DFT results

Within MS0, RuCuAl<sub>4</sub> in R-3m, rhombohedral is found to have a cell volume (hexagonal axes) of 292.4 Å³ and a number of formula units Z of 3.

Within r²SCAN+rVV10, HfSnO3 in R-3 is found to have a volume of the unit cell (hexagonal axes) of 510.3 Å³ and a number of formula units Z of 6.

Hg<sub>4</sub>LaCd in P4/mmm, tetragonal was studied in PET-OMAD-S (machine-learned potential), where its cell volume equals 144.2 Å³ and its number of formula units Z equals 1.

Within r2SCAN, MnB<sub>4</sub> in Im-3m, cubic is found to have a unit cell volume of 87.50 Å³ and a number of atoms in the cell of 10.

Within PBE, Ga<sub>2</sub>InB<sub>3</sub>N<sub>6</sub> in P3m1, trigonal is found to have a conventional cell volume of 112.7 Å³ and a number of formula units Z of 1.

Hf2Zn2Al in P4/mbm was studied in r2SCAN, where its unit cell volume equals 174.9 Å³ and its number of atoms in the cell equals 10.

CaCrIrO<sub>6</sub> in P-31c, trigonal was studied in r2SCAN, where its unit cell volume equals 221.2 Å³, its number of atoms in the cell equals 18 and its volume per atom equals 12.29 Å³.

Mg2SSe in Cm was studied in r2SCAN, where its conventional cell volume equals 583.7 Å³ and its number of formula units Z equals 6.